First-principles data

GeOF2 (#4) by r2SCAN+rVV10 → electrons per atom (filled shells, F 2p) 5.5, band centre from the valence band top (filled shells, F 2p) -2.26 eV
CaPd3Ga5 (#63) by DFT-r2SCAN → electrons per atom (filled shells, Pd 4d) 9.3, band centre from the Fermi level (filled shells, Pd 4d) -3.66 eV, electrons per atom (filled shells, Ga 4s) 1.1, band centre from the Fermi level (filled shells, Ga 4s) -6.68 eV, electrons per atom (filled shells, Ga 4p) 2.2, band centre from the Fermi level (filled shells, Ga 4p) -3.65 eV
Mn3Cr3Te8 (#166) by r2SCAN+rVV10 → electrons per atom (filled shells, Te 5p) 4.6, band centre from the Fermi level (filled shells, Te 5p) -3.09 eV
YPtF7 (#14) by DFT-r2SCAN → electrons per atom (filled shells, Y 4d) 0.9, band centre from the valence band top (filled shells, Y 4d) -3.97 eV, electrons per atom (filled shells, Pt 5d) 7.3, band centre from the valence band top (filled shells, Pt 5d) -3.22 eV, electrons per atom (filled shells, F 2p) 5.5, band centre from the valence band top (filled shells, F 2p) -3.36 eV
Y2CoSi3 (#69) by DFT-r2SCAN → electrons per atom (filled shells, Y 4d) 2.1, band centre from the Fermi level (filled shells, Y 4d) -2.51 eV, electrons per atom (filled shells, Co 3d) 8.1, band centre from the Fermi level (filled shells, Co 3d) -1.35 eV, electrons per atom (filled shells, Si 3p) 3.0, band centre from the Fermi level (filled shells, Si 3p) -3.28 eV
Pd5Ag2Au5 (#12) by DFT-r2SCAN → electrons per atom (filled shells, Pd 4d) 9.5, band centre from the Fermi level (filled shells, Pd 4d) -1.99 eV, electrons per atom (filled shells, Ag 4d) 9.8, band centre from the Fermi level (filled shells, Ag 4d) -4.23 eV, electrons per atom (filled shells, Au 5d) 9.7, band centre from the Fermi level (filled shells, Au 5d) -4.01 eV
BiInSe (#62) by r2SCAN+rVV10 → electrons per atom (filled shells, Bi 6s) 1.8, band centre from the valence band top (filled shells, Bi 6s) -10.10 eV, electrons per atom (filled shells, Bi 6p) 3.1, band centre from the valence band top (filled shells, Bi 6p) -1.82 eV, electrons per atom (filled shells, In 5s) 1.2, band centre from the valence band top (filled shells, In 5s) -5.30 eV
Y3FeSe (#11) by DFT-r2SCAN → electrons per atom (filled shells, Y 4d) 2.1, band centre from the Fermi level (filled shells, Y 4d) -1.84 eV, electrons per atom (filled shells, Fe 3d) 6.7, band centre from the Fermi level (filled shells, Fe 3d) -2.46 eV, electrons per atom (filled shells, Se 4p) 4.7, band centre from the Fermi level (filled shells, Se 4p) -4.64 eV
La2PdSi3 (#69) by DFT-r2SCAN → electrons per atom (filled shells, Si 3p) 2.9, band centre from the Fermi level (filled shells, Si 3p) -3.05 eV
Li2AuNpO6 (#12) by DFT-r2SCAN → electrons per atom (filled shells, Au 5d) 8.7, band centre from the valence band top (filled shells, Au 5d) -3.81 eV, electrons per atom (filled shells, Np 6d) 1.7, band centre from the valence band top (filled shells, Np 6d) -3.97 eV, electrons per atom (filled shells, Np 5f) 3.5, band centre from the valence band top (filled shells, Np 5f) -2.55 eV
KYb(SO4)2 (#2) by DFT-r2SCAN → electrons per atom (filled shells, K 3p) 6.0, band centre from the valence band top (filled shells, K 3p) -10.92 eV, electrons per atom (filled shells, Yb 5d) 1.2, band centre from the valence band top (filled shells, Yb 5d) -4.54 eV, electrons per atom (filled shells, Yb 4f) 13.1, band centre from the valence band top (filled shells, Yb 4f) -1.48 eV
Zr5Sn3C (#193) by DFT-r2SCAN → electrons per atom (filled shells, Zr 4d) 3.1, band centre from the Fermi level (filled shells, Zr 4d) -2.09 eV, electrons per atom (filled shells, Sn 5s) 1.3, band centre from the Fermi level (filled shells, Sn 5s) -7.92 eV, electrons per atom (filled shells, Sn 5p) 3.0, band centre from the Fermi level (filled shells, Sn 5p) -2.69 eV
CuPt2Te4 (#65) by r2SCAN+rVV10 → electrons per atom (filled shells, Cu 3d) 9.8, band centre from the Fermi level (filled shells, Cu 3d) -2.86 eV, electrons per atom (filled shells, Pt 5d) 8.8, band centre from the Fermi level (filled shells, Pt 5d) -4.13 eV, electrons per atom (filled shells, Te 5s) 1.8, band centre from the Fermi level (filled shells, Te 5s) -12.04 eV
LaPd2Cu (#62) by DFT-r2SCAN → electrons per atom (filled shells, Cu 3d) 9.7, band centre from the Fermi level (filled shells, Cu 3d) -2.93 eV
TaVMoRu (#99) by DFT-r2SCAN → electrons per atom (filled shells, Ru 4d) 7.3, band centre from the Fermi level (filled shells, Ru 4d) -3.26 eV
TaRh6Zn5 (#65) by DFT-r2SCAN → electrons per atom (filled shells, Ta 5d) 3.8, band centre from the Fermi level (filled shells, Ta 5d) -3.60 eV, electrons per atom (filled shells, Rh 4d) 8.6, band centre from the Fermi level (filled shells, Rh 4d) -2.45 eV, electrons per atom (filled shells, Zn 3d) 10, band centre from the Fermi level (filled shells, Zn 3d) -6.97 eV
CsCuPaTe4 (#11) by r2SCAN+rVV10 → electrons per atom (filled shells, Cs 5p) 6.0, band centre from the Fermi level (filled shells, Cs 5p) -9.16 eV, electrons per atom (filled shells, Cu 3d) 9.7, band centre from the Fermi level (filled shells, Cu 3d) -2.95 eV, electrons per atom (filled shells, Pa 6d) 2.9, electrons per atom (filled shells, Pa 5f) 1.8
CrMnRu4Ga2 (P4/mmm) by DFT-r2SCAN → electrons per atom (filled shells, Ga 4s) 1.1, band centre from the Fermi level (filled shells, Ga 4s) -6.97 eV, electrons per atom (filled shells, Ga 4p) 2.3, band centre from the Fermi level (filled shells, Ga 4p) -3.46 eV
Mg12In3Bi (#123) by DFT-r2SCAN → electrons per atom (filled shells, In 5s) 1.7, band centre from the Fermi level (filled shells, In 5s) -5.62 eV, electrons per atom (filled shells, In 5p) 3.6, band centre from the Fermi level (filled shells, In 5p) -2.49 eV, electrons per atom (filled shells, Bi 6s) 1.9, band centre from the Fermi level (filled shells, Bi 6s) -11.50 eV
Cs2NiU3O12 (R-3m) by r2SCAN+U → electrons per atom (filled shells, Cs 5p) 5.9, band centre from the valence band top (filled shells, Cs 5p) -6.58 eV, electrons per atom (filled shells, Ni 3d) 7.9, band centre from the valence band top (filled shells, Ni 3d) -4.04 eV, electrons per atom (filled shells, U 6d) 1.7, band centre from the valence band top (filled shells, U 6d) -3.26 eV
C12H12O6P2 (#14) by r2SCAN+rVV10 → electrons per atom (filled shells, C 2p) 2.9, band centre from the valence band top (filled shells, C 2p) -4.41 eV, electrons per atom (filled shells, H 1s) 0.6, band centre from the valence band top (filled shells, H 1s) -6.14 eV, electrons per atom (filled shells, P 3p) 1.3, band centre from the valence band top (filled shells, P 3p) -6.25 eV
NiCrTeO6 (P-31c) by r2SCAN+U → electrons per atom (filled shells, Te 5p) 1.2, band centre from the Fermi level (filled shells, Te 5p) -6.09 eV, electrons per atom (filled shells, O 2p) 5.0, band centre from the Fermi level (filled shells, O 2p) -3.32 eV
CaMg8Ni4 (#139) by DFT-r2SCAN → electrons per atom (filled shells, Ni 3d) 9.1, band centre from the Fermi level (filled shells, Ni 3d) -1.45 eV
Ti4NbC3N2 (R-3m) by DFT-r2SCAN → electrons per atom (filled shells, N 2p) 4.2, band centre from the Fermi level (filled shells, N 2p) -4.98 eV